Compound	Symmetry	Functional	Result
C17H14ClNO	P21	r²SCAN+rVV10	energy above hull 257 meV/atom; cohesive energy 5.12 eV/atom; density 1.34 g/cm³
Ag5CrBr8	Cmmm	r²SCAN+U+rVV10	energy above hull 27 meV/atom; density 5.62 g/cm³
Rb2KOBr	P4/mmm	r²SCAN+rVV10	energy above hull 30 meV/atom; cohesive energy 2.86 eV/atom; density 3.34 g/cm³
Ca3GaSb3	Cmce	r²SCAN+rVV10	energy above hull 16 meV/atom; cohesive energy 3.56 eV/atom; density 4.41 g/cm³; formation energy with spin-orbit coupling -0.977 eV/atom